compound  space group  system  method  result
La3O3S  R-3  -  r2SCAN meta-GGA  highest polar longitudinal frequency 494 cm-1
CuAlTeS  Cc  S on Te's site  r2SCAN with HSE06 band edges  zero phonon line (hole capture at charge -2) 2.25 eV; relaxation energy (hole capture at charge -2) 0.34 eV; mean phonon energy (hole capture at charge -2) 31 meV; lower bound on the Huang Rhys factor (hole capture at charge -2) 11.0; classical barrier to nonradiative capture (hole capture at charge -2) 2.65 eV; emission peak if radiative (hole capture at charge -2) 1.91 eV
Pb2HgSn2S5  R-3m  -  vdW-DF3-opt1  calculated smallest direct gap 0.336 eV
Mo(110) grown on rhombohedral InSe(0001)  -  -  r2SCAN+rVV10  shortest distance across 2.50 Å; interface dipole -0.588 eV
U2TiS5  Pnma  -  r2SCAN meta-GGA  magnetic moment 0.8 μB per atom
BaThBr6  Pmma  native bromine interstitial  r2SCAN+rVV10 with HSE06 band edges  transition level above valence band (+1/0) 1.35 eV; transition level below conduction band (+1/0) 2.65 eV; transition level above valence band (0/-1) 1.36 eV; transition level below conduction band (0/-1) 2.63 eV
Li2PaPuO6  R-3  -  r2SCAN meta-GGA  magnetic moment 0.3 μB per atom
Li2NpSe3  Cmmm  -  r2SCAN meta-GGA  electron density of states mass 9.2 m_e; effective density of conduction states at 300 K 7e+20 per cm³; distance to the next conduction band of its spin 0.01 eV; hole mass 1.6 m_e; hole density of states mass 2.1 m_e; effective density of valence states at 300 K 7.5e+19 per cm³
Ra2Zn2Sb2O  P63/mmc  -  r2SCAN+rVV10  quadrupole coupling size (Sb) 272 MHz; highest NQR line (Sb) 81.5 MHz; field gradient Vzz (O) 10.7 ×10²¹ V/m²; field gradient's asymmetry (O) 0.00; quadrupole coupling size (O) 6.60 MHz; highest NQR line (O) 1.98 MHz
beta-erbium dihydride  Fm-3m  +2% (110) biaxial strain, out-of-plane dimension fixed  r2SCAN meta-GGA  magnetic moment 0.9 μB per atom
Li2Nd2Si3  Cmcm  -  r2SCAN meta-GGA  absorption of a small sphere in water (400 to 700 nm) 14 μm²/μm³; absorption of a small sphere in water (700 to 1350 nm) 5.3 μm²/μm³
Ca3Zn4Si4  Immm  -  r2SCAN meta-GGA  colour CIELAB (L*) 72; colour CIELAB (a*) -1; colour CIELAB (b*) -6; colour CIELAB (C*) 6